Simulation summary

Formula; Symmetry; Theory; Result
Ba₄Co₂AuZn; #187; PBEsol; "cell volume V (8 atoms) 272.2 Å³; volume per atom 34.02 Å³"
Cd₂ZnS₃; #36; r²SCAN+rVV10; "unit cell volume 551.0 Å³; number of atoms in the cell 24; volume per atom 22.96 Å³"
AlVC₂; #166; PBEsol; unit-cell volume (hexagonal axes, 12 atoms) 108.6 Å³
CrB-type CaSi; -; MACE-MPA-0 (machine-learned potential); cell volume V (8 atoms) 188.8 Å³